{"formula": "Ba₇Cu₂Bi", "sg": "No. 36", "xc": "r2SCAN+rVV10", "volume of the conventional unit cell [Å³]": 1784, "number of formula units Z": 4, "volume per atom [Å³]": 44.60}
{"formula": "Ca2MgNi4Sn3", "sg": "P-4m2", "xc": "SevenNet-0 (machine-learned potential)", "cell volume [Å³]": 197.0, "number of formula units Z": 1, "volume per atom [Å³]": 19.70}
{"formula": "Cs₂RbGe₂Br₇", "sg": "No. 12", "xc": "r2SCAN+rVV10", "volume of the conventional unit cell [Å³]": 866.4, "number of atoms in the cell": 24, "volume per atom [Å³]": 36.10}
{"formula": "Cu₂FCl", "sg": "No. 123", "xc": "PBEsol", "volume of the conventional unit cell (Z = 1) [Å³]": 53.42, "volume per atom [Å³]": 13.35}
{"formula": "ScPd", "sg": "Pm-3m", "xc": "MACE-MPA-0 (a learned potential that was trained on PBE), at its own relaxed structure and not DFT's", "unit cell volume [Å³]": 36.38, "number of formula units Z": 1}
{"formula": "RhGa", "sg": "No. 198", "xc": "r2SCAN", "unit-cell volume (8 atoms) [Å³]": 112.3}
{"formula": "K₂Ge₂F₄ICl", "sg": "No. 6", "xc": "PBEsol", "volume of the unit cell (Z = 1) [Å³]": 252.9}
{"formula": "Sr₂Te₃Se₃", "sg": "No. 8", "xc": "AM05", "unit cell volume [Å³]": 453.3, "number of formula units Z": 2, "volume per atom [Å³]": 28.33}